formula  space group  method  calculated minimum direct band gap with spin-orbit coupling [eV]
tetragonal AgAuF4 (silver tetrafluoroaurate)  I4/mcm  r²SCAN  1.25